Task: estimate the r2SCAN+U result for Sr5Ca3Mn3Ti5O24 in P1.
Answer: hull distance 21 meV atom⁻¹ and mass per unit volume 4.94 g/cm³

Q: What does r2SCAN+rVV10 give for CaAuBi2 intermetallic in I4/mmm?
A: The imaginary part of the interband dielectric function at 0.5 eV is 142, the imaginary part of the interband dielectric function at 0.75 eV is 72, the imaginary part of the interband dielectric function at 1 eV is 41, the imaginary part of the interband dielectric function at 1.25 eV is 26, the imaginary part of the interband dielectric function at 1.5 eV is 18 and the imaginary part of the interband dielectric function at 2 eV is 17.

Task: estimate the HSE06 result for N on the Si site (N_Si) in Ba2Si5N8 in Pmn2_1 (Wyckoff position 2a (0, 0.95, 0.69)) (remark: further charges may be stable).
Answer: (+/0) CTL above the VBM 1.06 eV, (+/0) CTL below the CBM 3.07 eV, (0/-) CTL above the VBM 3.11 eV and (0/-) CTL below the CBM 1.02 eV

Task: estimate the HSE06 result for SrZn2GaSn intermetallic in Imm2.
Answer: lowest zone-center optical phonon frequency (negative if imaginary) 58.62 1/cm